Simulation summary

Q: What does r2SCAN meta-GGA give for orthorhombic Ag6Mg5Ge [Immm]?
A: The imaginary part of the interband dielectric function at 0.5 eV is 101, the imaginary part of the interband dielectric function at 0.75 eV is 54, the imaginary part of the interband dielectric function at 1 eV is 34, the imaginary part of the interband dielectric function at 1.25 eV is 30, the imaginary part of the interband dielectric function at 1.5 eV is 27 and the imaginary part of the interband dielectric function at 2 eV is 18.

Task: estimate the r2SCAN meta-GGA result for orthorhombic BiTiZr [Cmcm].
Answer: imaginary part of the interband dielectric function at 0.5 eV 58, imaginary part of the interband dielectric function at 0.75 eV 44, imaginary part of the interband dielectric function at 1 eV 29, imaginary part of the interband dielectric function at 1.25 eV 27, imaginary part of the interband dielectric function at 1.5 eV 27 and imaginary part of the interband dielectric function at 2 eV 19

Q: What does r2SCAN meta-GGA give for tetragonal Cu3PdCa2Ge4 [P-4m2]?
A: The imaginary part of the interband dielectric function at 3 eV is 7.2 and the imaginary part of the interband dielectric function at 5 eV is 7.8.

Task: estimate the r2SCAN meta-GGA result for tetragonal Mo8W [I4/mmm].
Answer: imaginary part of the interband dielectric function at 3 eV 25 and imaginary part of the interband dielectric function at 5 eV 23